PBEsol run on CsMgBr3 (space group P63/mmc) finished: cell volume (Z = 2) = 319.6 Å³
r2SCAN run on strontium zirconium trioxide (space group P6₃/mmc) finished: unit cell volume = 444.6 Å³, number of atoms in the cell = 30
PBEsol run on Al₃Rh₅ (space group Cmmm) finished: unit cell volume = 214.4 Å³, number of formula units Z = 2
r2SCAN run on double perovskite ReBa₂NaO₆ finished: cell volume V (Z = 4) = 570.8 Å³
r2SCAN run on GaInSr₃Si₂ (space group Imm2) finished: cell volume (Z = 2) = 399.6 Å³, volume per atom = 28.54 Å³
HSE06 run on SnMn (space group C2/m) finished: unit cell volume (16 atoms) = 352.2 Å³
vdW-DF2 run on Lu4Te5S (space group Pm) finished: cell volume = 350.4 Å³, number of formula units Z = 1
PBEsol run on Sn₂AgAu₈ (space group C2/m) finished: cell volume V = 401.7 Å³, number of formula units Z = 2